Computed values

| Formula | Symmetry | Method | Harmonic average of the effective mass of holes over crystal directions [m0] | Hill-averaged shear modulus G$_{H}$ [GPa] | Isotropic Young's modulus in the Voigt–Reuss–Hill (VRH) scheme [GPa] | c$_{11}$ [GPa] | c$_{12}$ [GPa] |
|---|---|---|---|---|---|---|---|
| Na$_{3}$AuSe$_{2}$ | R-3c, no. 167 | WC | 1.018 | 12.28 | 31.79 | 36.17 | 17.50 |